Computed values

According to r²SCAN+rVV10, PtSc<sub>2</sub>S<sub>4</sub> (No. 166) has a conventional cell volume (hexagonal axes) of 423.4 Å³ and a number of atoms in the cell of 21. According to r2SCAN, CoPd<sub>2</sub>Au<sub>4</sub>Zn<sub>5</sub> (No. 123) has a cell volume V (12 atoms) of 177.4 Å³. At the PBE level, zinc-blende niobium nitride (No. 216) shows a volume of the unit cell (Z = 4) of 108.3 Å³ and a volume per atom of 13.54 Å³. At the PET-MAD-S 1.6 (machine-learned potential) level, RuIr<sub>2</sub>Zn<sub>6</sub>Pd<sub>3</sub> (No. 65) shows a conventional cell volume of 328.4 Å³ and a number of atoms in the cell of 24.